Simulation summary

Calculations on Mg3Pt2PdGa3 (space group P-62m) with DFT (LDA) yield a calculated VBM–CBM gap of 0.00 eV.

With M06-SX, we obtain for Ta2W2Ru (space group I4/mmm) a D(E) averaged from about 0.2 eV below to about 0.2 eV above EF of 0.308 states/eV per atom.

With DFT-r2SCAN, we obtain for alpha-P3N5 (space group C2/c) an rms atomic displacement of phosphorus per Cartesian direction at 298 K of 0.058 angstrom and an rms atomic displacement of nitrogen per Cartesian direction at 298 K of 0.090 angstrom.

With DFT-r2SCAN, we obtain for Er4(Te4O10)(SO4)4 (space group P-1) a S 3p electron count per atom (filled states) of 1.2, a sulfur 3p band centre (filled states only, valence band top at zero) of -6.34 eV, an O 2p electron count per atom (filled states) of 4.9 and an oxygen 2p band centre (filled states only, valence band top at zero) of -2.58 eV.

With r2SCAN+U, we obtain for BaTm2NiO5 (space group Immm) an RMS atomic displacement (Ni, a axis, 298 K) of 0.048 angstrom, an rms displacement of Ni along the b axis at 298 K of 0.085 angstrom, an rms displacement of Ni along c at 298 K of 0.074 angstrom, an RMS atomic displacement (O, a axis, 298 K) of 0.085 angstrom, an rms displacement of O along the b axis at 298 K of 0.091 angstrom and an rms displacement of O along c at 298 K of 0.081 angstrom.

With r2SCAN+rVV10, we obtain for Cs2InAcBr6 (space group P21/c) an atomic volume of 41.7 Å³/atom.

With DFT (LDA), we obtain for Ta2Si (space group I4/mcm) (+2.4% uniaxial strain along [100]) a lowest optical phonon frequency at Γ (imaginary shown as negative) of 104.5 cm^-1.

With r2SCAN+rVV10, we obtain for orthorhombic Zn2SnO4(101) [spinel (111)] covered by hexagonal AlN(0001)A an interface separation energy of 4.61 J m⁻², a smallest cross-interface atomic separation of 1.80 angstrom and an interface dipole potential step ΔV of -0.257 eV.

With r2SCAN+rVV10, we obtain for Ag4GeSb3Te8 (space group R-3m) a DOS at the Fermi level of 0.26 per eV per atom.

Calculations on CuSeO3 (space group P-1) (at 2 GPa) with r2SCAN+D3(BJ) (remark: not the ground state) yield a lowest optical phonon frequency at Γ (imaginary shown as negative) of 97.56 cm^-1.

With DFT-r2SCAN, we obtain for Ga2Te3 (space group Imm2) an atomic volume of 32.2 Å³/atom.

Calculations on tetragonal Ta2Ni(110) covered by hexagonal Ru(10-11) with r2SCAN+rVV10 yield an interface separation energy of 6.12 J m⁻², a smallest cross-interface atomic separation of 2.44 angstrom and a CPD of 1.13 eV.

With HSE03, we obtain for HfMoSi2C4 (space group P3m1) (-2% (0001) biaxial strain) (remark: doubtful: the average over energy may be far from the value at the Fermi level itself, and can even change the other way) a D(E) averaged from about 0.2 eV below to about 0.2 eV above EF of 0.392 states/eV per atom.

Calculations on Ba4FeGa2S6F4 (space group Pnma) with DFT-r2SCAN yield an EFG tensor eigenvalue Vzz for Fe of 17.2 ×10²¹ V/m² and an asymmetry parameter of the electric field gradient at Fe of 0.18.

With r2SCAN + SOC, we obtain for positive charge carriers (holes) in Sn3TeSeS (space group P21/m) (remark: The undoped crystal's own electrons and holes change the coefficient by 10 μV/K or more up to 10¹⁹ per cm³ at 600 K and up to 10¹⁹ at 900 K, and the second set's often at heavier doping and lower temperature too. Those values, of which some even have their sign reversed, hang on the gap, and on giving electrons and holes the same relaxation time. r2SCAN usually makes a gap too narrow. HSE06 gives these bands a gap of 0.54 eV) a peak relaxation-time-normalized power factor at 300 K of 8.2 ×10¹⁰ W/(m K² s), a peak relaxation-time-normalized power factor at 600 K of 18 ×10¹⁰ W/(m K² s) and a peak relaxation-time-normalized power factor at 900 K of 27 ×10¹⁰ W/(m K² s).

With DFT-r2SCAN, we obtain for NbSiP (space group P4/nmm) (+4.5% shear strain between [001] and [110]) an avg. NN distance rNN of 2.549 angstrom, a minimum first-shell distance around P of 2.613 angstrom and a largest P–ligand distance in the first coordination shell of 3.168 angstrom.